crystal; space group; method; result
LiTlRuCl6; P312, trigonal; r²SCAN+rVV10; band centre from the valence band top (filled shells, Cl 3p) -2.81 eV
Tl2PmTbSe4; P2/m, monoclinic; r²SCAN+rVV10; band centre from the valence band top (filled shells, Se 4p) -2.62 eV
Tl2AgRuCl6; C2/m, monoclinic; r²SCAN+rVV10; "band centre from the valence band top (filled shells, Ru 4d) -2.35 eV; electrons per atom (filled shells, Cl 3p) 5.4; band centre from the valence band top (filled shells, Cl 3p) -3.50 eV"
RbLiUSe3; Cmcm, orthorhombic; r²SCAN+rVV10; band centre from the valence band top (filled shells, Se 4p) -2.25 eV
KSrInTe3; Cmcm, orthorhombic; r²SCAN+rVV10; "band centre from the valence band top (filled shells, Te 5s) -10.19 eV; electrons per atom (filled shells, Te 5p) 4.8; band centre from the valence band top (filled shells, Te 5p) -1.55 eV"
Y3In3PaSe8; R-3m, rhombohedral; r²SCAN+rVV10; "band centre from the valence band top (filled shells, Pa 5f) -1.01 eV; electrons per atom (filled shells, Se 4p) 4.6; band centre from the valence band top (filled shells, Se 4p) -3.27 eV"
Sr2SnTe3; Immm, orthorhombic; r²SCAN+rVV10; band centre from the valence band top (filled shells, Te 5p) -1.76 eV